{"formula": "GeSiCSn", "sg": "P3m1", "xc": "DFT (LDA)", "conventional cell volume [Å³]": 144.8, "number of atoms in the cell": 8}
{"formula": "A15 V3Co", "xc": "BLYP", "conventional cell volume (8 atoms) [Å³]": 103.9}
{"formula": "Co3PdPtNi3", "sg": "Fmmm", "xc": "PET-OMat-S (machine-learned potential)", "conventional cell volume (64 atoms) [Å³]": 775.3, "volume per atom [Å³]": 12.11}
{"formula": "triclinic BiPt2O4", "sg": "P-1", "xc": "DFT-r2SCAN", "conventional cell volume (14 atoms) [Å³]": 184.1, "volume per atom [Å³]": 13.15}
{"formula": "triclinic Li3Mn2(PO4)3", "sg": "P-1", "xc": "r²SCAN+U", "conventional cell volume (40 atoms) [Å³]": 452.4}
{"formula": "Nb2CoAl8", "sg": "P4/mmm", "xc": "MACE-MPA-0 (machine-learned potential)", "conventional cell volume (Z = 1) [Å³]": 169.1, "volume per atom [Å³]": 15.37}
{"formula": "CaCl2-type CaBr2", "xc": "PBE+D3(BJ)", "conventional cell volume (Z = 2) [Å³]": 192.1, "volume per atom [Å³]": 32.02}
{"formula": "rock-salt GeAs", "xc": "DFT-PBEsol", "conventional cell volume (8 atoms) [Å³]": 152.7, "volume per atom [Å³]": 19.09}
{"formula": "orthorhombic GaSi4As", "sg": "P2_12_12_1", "xc": "r²SCANh", "conventional cell volume [Å³]": 517.2, "number of formula units Z": 4}
{"formula": "orthorhombic PtGeS", "sg": "Pca2_1", "xc": "DFT-HSE06", "conventional cell volume (Z = 4) [Å³]": 202.7, "volume per atom [Å³]": 16.89}
{"formula": "DyYN2", "sg": "P4/mmm", "xc": "MACE-MPA-0 (machine-learned potential)", "conventional cell volume (4 atoms) [Å³]": 59.21, "volume per atom [Å³]": 14.80}
{"formula": "rhombohedral Sc4Au2ZnGa", "sg": "R-3m", "xc": "DFT-r2SCAN", "conventional cell volume (hexagonal axes) [Å³]": 458.9, "number of formula units Z": 3}